Task: estimate the Meep, on r2SCAN result for LaYAu2 (space group Amm2, No. 38).
Answer: wire-grid extinction ratio at 193 nm 20.9 dB and wire-grid transmittance at 193 nm 28 %

Q: What does Meep, on r2SCAN give for K14TlY10Sc5S30 (space group C2, No. 5) (gap: own, wavelength: 193, period: 100, width: 30, height: 150)?
A: The wire-grid extinction ratio at 193 nm is 36.5 dB and the wire-grid transmittance at 193 nm is 27 %.